According to SCAN, Sn2MnSbO8 (Cmmm, orthorhombic) has a D(E) averaged from about 0.4 eV below to about 0.4 eV above EF of 0.061 states/eV per atom, a spin polarization near EF of 99.96 % and a largest atomic spin magnetic moment of 3.679 Bohr magnetons.
According to MN12-SX, Nb2TaSi3C6 (P3m1, trigonal) has a D(E) averaged from about 0.4 eV below to about 0.4 eV above EF of 0.229 states/eV per atom.